First-principles data

* GaAlBN3 (P21, monoclinic): DFT-r2SCAN unit-cell volume (48 atoms) 478.6 Å³
* L12 Pt3In (Pm-3m): PBE+rVV10L volume of the conventional unit cell 65.59 Å³, number of atoms in the cell 4
* La2Pd3IrSn4 (P4mm, tetragonal): DFT-PBE volume of the conventional unit cell (10 atoms) 229.9 Å³, volume per atom 22.99 Å³
* NbRuS4 (C2/m, monoclinic): r2SCAN+rVV10 unit-cell volume (24 atoms) 457.2 Å³
* CrPt6Ge (Fm-3m, cubic): DFT-PBE unit cell volume (Z = 4) 489.9 Å³
* chalcopyrite MgSiSb2: SevenNet-0 (machine-learned potential) unit-cell volume (Z = 4) 498.1 Å³
* Ca3SnF2 (Cmcm, orthorhombic): DFT-PBEsol conventional cell volume (Z = 4) 535.9 Å³, volume per atom 22.33 Å³
* Sc2TiSiO7 (Cm, monoclinic): rigid-ion Morse (force field) unit-cell volume (Z = 2) 274.6 Å³
* AuInSTe (R3m, rhombohedral): PBE+D3(BJ) volume of the unit cell (hexagonal axes) 335.3 Å³, number of formula units Z 3
* In4NP3 (R3m, rhombohedral): DFT-r2SCAN cell volume (hexagonal axes) 554.1 Å³, number of atoms in the cell 24, volume per atom 23.09 Å³
* Y2ScAlO6 (P-6m2, hexagonal): DFT-PBEsol unit-cell volume (10 atoms) 125.0 Å³
* 1T-HfSe2 (P-3m1): r2SCAN+D3(BJ) cell volume (3 atoms) 75.25 Å³, volume per atom 25.08 Å³
* ordered Sr0.25Ca0.75Au (P3m1, trigonal): r2SCAN+rVV10 conventional cell volume (8 atoms) 239.0 Å³
* NbNiCuAl (F-43m): DFT-PBEsol unit cell volume (16 atoms) 213.9 Å³, volume per atom 13.37 Å³
* Rb4Ge3B6O17 (Cc, monoclinic): DFT-r2SCAN volume of the unit cell (Z = 4) 1626 Å³
* Hf2GeSiO8 (I-4, tetragonal): MACE-MPA-0 (machine-learned potential) volume of the conventional unit cell 246.1 Å³, number of formula units Z 2, volume per atom 10.25 Å³